Simulation summary

With band alignment in DD-RSH-CAM (as a correction to r2SCAN+rVV10), we obtain for the (0001) surface of Pb2Hf2Ge11O30 [P-31m] (against: GaN) (remark: about 1.6 eV more on a face of like energy) a DD-RSH-CAM conduction band offset relative to GaN of -4.99 eV and a DD-RSH-CAM limiting barrier height for carriers from GaN of -4.99 eV.